Simulation summary

At the vdW-DF3-opt2 level, ScOBr [Pmmn, orthorhombic] shows a unit cell volume (6 atoms) of 120.5 Å³.

According to SevenNet-l3i5 (machine-learned potential), SnGe₃ [R3m, rhombohedral] has a unit cell volume (hexagonal axes) of 316.0 Å³, a number of formula units Z of 3 and a volume per atom of 26.33 Å³.